Cr2C [P-3m1] / SevenNet-l3i5 (machine-learned potential) / volume of the conventional unit cell (3 atoms): 29.64 Å³ / volume per atom: 9.882 Å³
CGe2Si2Sn3 [Amm2, orthorhombic] / r²SCAN / unit cell volume: 372.1 Å³ / number of atoms in the cell: 16